[r2SCAN+U] Bi2NiAlO6 (bismuth nickel aluminum oxide) (space group R3), at T = 300 K: lattice thermal conductivity along the a axis within a single 100 nm grain = 2.9 W/mK, b-axis lattice thermal conductivity of a single 100 nm grain = 2.9 W/mK, c-axis κ_ph within one 100 nm crystallite = 2.4 W/mK
[r2SCAN+U] gillespite II (BaFeSi4O10), at T = 300 K: b-axis lattice thermal conductivity of a single 100 nm grain = 1.8 W/mK, c-axis κ_ph within one 100 nm crystallite = 0.67 W/mK
[r²SCAN] ZnRu2O6 (zinc ruthenium oxide) (space group P321), at T = 300 K: lattice thermal conductivity along the a axis within a single 100 nm grain = 5.2 W/mK, b-axis lattice thermal conductivity of a single 100 nm grain = 5.2 W/mK, c-axis κ_ph within one 100 nm crystallite = 6.9 W/mK
[r2SCAN+rVV10] CaYbInS4 (space group Pnma), at 600 K: lattice thermal conductivity along the a axis within a single 100 nm grain = 0.83 W/mK, b-axis lattice thermal conductivity of a single 100 nm grain = 1.5 W/mK, c-axis κ_ph within one 100 nm crystallite = 1.3 W/mK
[r2SCAN+rVV10] Ag2ZnSnTe2S2 (space group Fmm2), at T = 300 K: lattice thermal conductivity along the a axis within a single 100 nm grain = 1.2 W/mK, b-axis lattice thermal conductivity of a single 100 nm grain = 0.98 W/mK, c-axis κ_ph within one 100 nm crystallite = 0.46 W/mK
[r²SCAN] Ba-Ca-Pb compound BaCaPb (space group Pnma), at T = 600 K: lattice thermal conductivity along the a axis within a single 100 nm grain = 0.56 W/mK, b-axis lattice thermal conductivity of a single 100 nm grain = 0.79 W/mK, c-axis κ_ph within one 100 nm crystallite = 0.61 W/mK
[r2SCAN+rVV10] FeNbTe3 (space group P21/m), at 300 K: lattice thermal conductivity along the a axis within a single 100 nm grain = 0.88 W/mK, b-axis lattice thermal conductivity of a single 100 nm grain = 5.3 W/mK, c-axis κ_ph within one 100 nm crystallite = 2.7 W/mK
[r²SCAN] Ru2Sb3P (space group Pm), at T = 600 K: lattice thermal conductivity along the a axis within a single 100 nm grain = 4.3 W/mK, b-axis lattice thermal conductivity of a single 100 nm grain = 6.2 W/mK, c-axis κ_ph within one 100 nm crystallite = 4.6 W/mK
[r²SCAN] Cs2K2RuO4 (space group C2/m), at 300 K: lattice thermal conductivity along the a axis within a single 100 nm grain = 0.90 W/mK, b-axis lattice thermal conductivity of a single 100 nm grain = 1.3 W/mK, c-axis κ_ph within one 100 nm crystallite = 0.88 W/mK
[r²SCAN] BaMn2AsP (space group I4mm), at T = 600 K: lattice thermal conductivity along the a axis within a single 100 nm grain = 2.0 W/mK, b-axis lattice thermal conductivity of a single 100 nm grain = 2.0 W/mK, c-axis κ_ph within one 100 nm crystallite = 0.93 W/mK
[r²SCAN] GdBi2O4I (space group P4/mmm), at 600 K: lattice thermal conductivity along the a axis within a single 100 nm grain = 3.1 W/mK, b-axis lattice thermal conductivity of a single 100 nm grain = 3.1 W/mK, c-axis κ_ph within one 100 nm crystallite = 0.55 W/mK
[r2SCAN+U] LaCoIrO6 (lanthanum cobalt iridium oxide) (space group P312), at T = 600 K: lattice thermal conductivity along the a axis within a single 100 nm grain = 2.5 W/mK, b-axis lattice thermal conductivity of a single 100 nm grain = 2.5 W/mK, c-axis κ_ph within one 100 nm crystallite = 2.1 W/mK